DFT results

At the r2SCAN with HSE06 band edges level, N replacing S in MgAg2GeS4 in I-4 shows a ZPL position for electron capture by a center of charge 0 of 1.51 eV, a reorganization energy for electron capture by the q = 0 defect of 0.21 eV, a ⟨ħω⟩ (e⁻ capture, initial q = 0) of 43 meV, a lower-bound estimate of the Huang–Rhys parameter S for electron trapping in charge state 0 of 4.8, a classical energy barrier to non-radiative electron capture by the defect in charge state 0 of 2.07 eV and a photoluminescence peak energy for radiative recombination of a conduction-band electron with the defect in charge state 0 of 1.31 eV.

According to PET-OMat-S+D3(BJ) (machine-learned potential), Al3As2Sb in I-4m2 (+1.5% biaxial strain in the (110) plane) has a volume per atom of 25.1 Å³ per atom.

According to HSE, As replacing O in HfO2 (hafnium oxide) in Pca21 (site 4a at 0.13 0.43 0.36) (remark: further charges may be stable) has a (3+/+) level relative to the valence band maximum of 2.51 eV, a (3+/+) level's depth below the conduction band minimum of 3.57 eV, a (+/0) level relative to the valence band maximum of 3.36 eV, a (+/0) level's depth below the conduction band minimum of 2.73 eV, a (0/-) level relative to the valence band maximum of 3.42 eV and a (0/-) level's depth below the conduction band minimum of 2.66 eV.

According to r²SCAN, SrGeTeO6 in P312 has an electric field gradient Vzz at Sr of -5.89 ×10²¹ V/m², a ηQ(Sr) of 0.00, a Sr quadrupolar coupling constant CQ (absolute value) of 43.5 MHz, a highest-frequency Sr NQR line of 7.24 MHz, an electric field gradient Vzz at Ge of 1.16 ×10²¹ V/m² and a ηQ(Ge) of 0.00.

According to HSE06 + SOC, electrons in Li3LaBi2 in P-3m1 has a (S²σ/τ)_max at room temperature of 8.5 ×10¹⁰ W/(m K² s), a (S²σ/τ)_max at T = 600 K of 28 ×10¹⁰ W/(m K² s) and a (S²σ/τ)_max at T = 900 K of 49 ×10¹⁰ W/(m K² s).

At the HSE level, In2CuPS2 in I-4m2 shows an a-axis lattice thermal conductivity at room temperature (BTE, HSE06) of 8.94 W/(m K), a κL along b at room temperature (BTE, HSE06) of 8.94 W/(m K), a phonon thermal conductivity along c at room temperature from Boltzmann transport calculations with the HSE06 hybrid functional of 7.30 W/(m K), a Λ50 at room temperature (phonon BTE, HSE06) of 228.6 nm, a mean phonon thermal conductivity κph at room temperature for isotopically pure material (Boltzmann transport, HSE06) of 8.42 W/(m K) and a relative contribution of four-phonon processes to the scattering of heat-carrying modes at room temperature, from the Boltzmann transport equation with HSE06 of 20.3 %.

At the PBEsol, Reuss's bound at 300 K level, ZrSiO4 in I41/amd shows a bulk modulus in the Reuss approximation at room temperature calculated with the PBEsol functional of 211.4 GPa. Experiment gives it a bulk modulus of 227 GPa (zircon).

According to HSE, Li2TcBr6 in R-3 has a calculated band gap of the monolayer of 2.93 eV.